Calculated properties

At the DFT (r2SCAN) level, SrMgN2 [P63/mmc] shows a total magnetic moment of 0.00 μB per formula unit.

At the DFT (r2SCAN) level, KBa2Ga5Si [P-6m2] shows a total magnetic moment of 0.00 μB per formula unit.

At the hybrid DFT (HSE06) level, SrNiSb2O6 [R3] (remark: another spin order may be lower) shows a magnetic moment of 2.0 μB/formula unit.

According to DFT (r2SCAN), V4C2PS [P-6m2] has a net magnetic moment of 0.2 μB per formula unit.

At the optB86b-vdW+SOC level, Heusler MnRu2Sb (remark: other calculations of this phase find no net moment) shows a total magnetic moment of 4.02 μB per formula unit.

At the DFT (r2SCAN) level, Gd6WO12 [R-3] shows a magnetic moment of 0.00 μB per formula unit.

According to DFT (PBE), BiRhTe [P213] has a net magnetic moment per f.u. of 0.00 μB.

According to r²SCAN+U, Cu3NiO6 [R-3] has a total magnetic moment per formula unit of 1.0 μB.

According to DFT (PBEsol), UCo2Si2 [P4/nmm] has a total magnetic moment per formula unit of 0.34 μB.

According to DFT (r2SCAN), ZrTaC [C2/m] has a net magnetic moment per f.u. of 0.00 μB.

According to r²SCAN+rVV10, SnSe2 [I41/acd] has a magnetic moment per formula unit of 0.00 μB.

According to r²SCAN+U, SrCa16Cu31O63F [P1] has a total magnetic moment per formula unit of 0.00 μB.